With SevenNet-0 (machine-learned potential), we obtain for TaRhCoCd [I-4m2] (remark: doubtful: it relaxed to a cell whose proportions differ from the given one's by over 8%) a cell volume of 124.1 Å³ and a number of atoms in the cell of 8.
Calculations on C18H10Te4 [P-1, No. 2] with SevenNet-0+D3(BJ) (machine-learned potential) yield a unit-cell volume of 432.6 Å³, a number of atoms in the cell of 32 and a volume per atom of 13.52 Å³.
Calculations on HfO2 [Pmn21, No. 31] with MACE-MPA-0+D3(BJ) (machine-learned potential) yield a volume of the unit cell (6 atoms) of 66.65 Å³.
Calculations on SiSn [Cm, No. 8] with DFT-PBEsol yield a conventional cell volume of 427.5 Å³ and a number of atoms in the cell of 16.
Calculations on CrP [Pnma, No. 62] with DFT (r2SCAN) yield a unit cell volume of 111.4 Å³ and a number of formula units Z of 4.
With DFT (r2SCAN), we obtain for TiMgTeO6 [P312, No. 149] a unit cell volume (9 atoms) of 100.3 Å³.
Calculations on ScBiO2S [P3m1, No. 156] with DFT (r2SCAN) yield a cell volume (5 atoms) of 79.70 Å³.
With DFT (r2SCAN), we obtain for CdLu3C2 [P63/mmc, No. 194] a unit cell volume of 232.4 Å³ and a number of formula units Z of 2.
With DFT (r2SCAN), we obtain for PdRuZr4 [P4/mmm, No. 123] a volume of the unit cell (6 atoms) of 117.2 Å³ and a volume per atom of 19.53 Å³.
Calculations on V2ScN2Br [P-6m2, No. 187] with DFT-PBE yield a conventional cell volume (Z = 1) of 79.26 Å³.
With MACE-MPA-0 (machine-learned potential), we obtain for MoTaO5 [P4/nmm, No. 129] a unit cell volume of 207.9 Å³ and a number of atoms in the cell of 14.
Calculations on MgGeZnSe3 [P3m1, No. 156] with DFT (r2SCAN) yield a unit cell volume (Z = 1) of 123.6 Å³.